First-principles data

1. barium metasilicate (BaSiO3) (C2/c), (10-1)-oriented surface, O termination above Ba: r²SCAN energy of occupied surface states above the valence band maximum 0.62 eV, direction-averaged surface stress (tensile positive) 0.5 N/m